| Crystal | Space group | Theory | Result |
|---|---|---|---|
| Nb3WMn8 | P3m1 | r²SCAN | energy of cohesion 4.44 eV atom⁻¹; DOS at the Fermi level 0.66 per eV per atom; Sommerfeld constant without mass enhancement 18.6 mJ/(mol K²); theoretical density 8.69 g/cm3; E_form (SOC) -0.012 eV atom⁻¹ |
| CaIn₇ | #225 | r²SCAN | energy of cohesion 2.55 eV atom⁻¹; DOS at the Fermi level 0.50 per eV per atom; Sommerfeld constant without mass enhancement 9.44 mJ/(mol K²); theoretical density 6.70 g/cm3 |
| CePo2 | P4/nmm | r2SCAN+rVV10 | energy of cohesion 4.31 eV atom⁻¹; DOS at the Fermi level 0.24 per eV per atom; Sommerfeld constant without mass enhancement 1.71 mJ/(mol K²); theoretical density 9.10 g/cm3; E_form (SOC) -1.139 eV atom⁻¹ |
| Sr2Ir4GaSi3 | P-4m2 | r²SCAN | energy of cohesion 5.74 eV atom⁻¹; DOS at the Fermi level 0.38 per eV per atom; Sommerfeld constant without mass enhancement 8.9 mJ/(mol K²); theoretical density 10.23 g/cm3; E_form (SOC) -0.827 eV atom⁻¹ |
| In₈Ga₅Sn | #82 | r²SCAN | energy of cohesion 2.52 eV atom⁻¹; DOS at the Fermi level 0.42 per eV per atom; Sommerfeld constant without mass enhancement 13.9 mJ/(mol K²); theoretical density 6.77 g/cm3; E_form (SOC) 0.098 eV atom⁻¹ |